[DFT (r2SCAN)] K2PtCl6-type Rb2TeCl6: magnetic moment = 0.00 μB per formula unit
[DFT (r2SCAN)] Cu2TbLiP2 (P-3m1) (remark: 4f moments left out): total spin moment = 0.00 μB/formula unit
[r²SCAN+U] MoAl3O6 (P21/m): net magnetic moment per formula unit = 0.00 μB
[DFT (r2SCAN)] Pb4GaCs3 (Cmcm): magnetic moment = 0.00 μB per formula unit
[r²SCANh] Sr16Ge16O47S (I4/mmm): magnetic moment = 0.00 μB per formula unit
[r²SCAN+rVV10] YLiF4 (I41/a): net magnetic moment per formula unit = 0.00 μB
[DFT (r2SCAN)] In2ZnNaKO5 (P3m1): total spin moment = 0.00 μB/formula unit
[hybrid DFT (HSE06)] CrSbS2 (C2/m): magnetic moment per formula unit = 0.00 μB
[DFT (PBE)] Y2IrAu (Fm-3m): magnetic moment = 0.00 μB per formula unit
[DFT (r2SCAN)] H10B2N2 (Pc): net moment per formula unit = 0.00 μB
[DFT (r2SCAN)] Ni13Ca2Ba2 (R-3m) (remark: the magnetic order is undecided): magnetic moment per formula unit = 6.30 μB
[DFT (r2SCAN)] gadolinium aluminum garnet (Al5Gd3O12): total magnetic moment = 0.00 μB/formula unit
[DFT (r2SCAN)] CoGe (P-62m): magnetic moment per formula unit = 0.00 μB
[r²SCAN+rVV10] zircon-type VBiO4: magnetic moment = 0.00 μB per formula unit
[r²SCAN+rVV10] NH4Gd(C2O4)2·H2O (P2/c): total spin moment = 7.00 μB per formula unit
[DFT (r2SCAN)] PtSrP (P63/mmc): magnetic moment per formula unit = 0.00 μB